formula & space group & functional & bulk modulus [GPa] \\
\hline
CaLiAs & No. 62 & r2SCAN+rVV10 & 47 \\
InPd6Y12 & No. 204 & r²SCAN & 63 \\
Cu2GeTeS2 & No. 44 & r²SCAN & 71 \\
L12 Al3Y & - & r²SCAN & 82 \\
AlTa3B8 & No. 191 & r²SCAN & 265 \\
CdPb3S3Se & Pmmm & GGA-PBEsol & 62 \\
Zn4SeS2Te & No. 8 & PET-MAD-S 1.6 (machine-learned potential) & 62 \\
Al8Rh2Ru & No. 71 & r²SCAN & 150 \\
InSbS3 & No. 160 & r2SCAN+rVV10 & 38 \\
Co4MnTi5 & No. 123 & r²SCAN & 166 \\
Ac4GeSe3 & No. 139 & r2SCAN+rVV10 & 65 \\
Sb2O8STe & No. 2 & r²SCAN & 39 \\
La2Ir4InSb3 & P-4m2 & r²SCAN & 141 \\
Mo5Ti3 & No. 229 & GGA-PBEsol & 209 \\
PtMgSrO4 & No. 62 & r²SCAN & 117 \\
GaNi2Mg2 & No. 15 & r²SCAN & 89 \\
Sc10Ge6C & P-31m & r²SCAN & 92 \\
SnAuBa & No. 47 & PET-OMat-S (machine-learned potential) & 40 \\
Cu2HgO4 & I41/a & r²SCAN & 142 \\
In2Mg2Te5 & No. 5 & r2SCAN+rVV10 & 27 \\
PtIrHfScSb2 & No. 25 & r2SCAN+rVV10 & 149 \\
Sn4AuCo & No. 123 & r²SCAN & 80 \\
La3MgO & No. 221 & MACE-MPA-0 (machine-learned potential) & 52 \\
CoNiSi & Pnma & MACE-MPA-0 (machine-learned potential) & 211 \\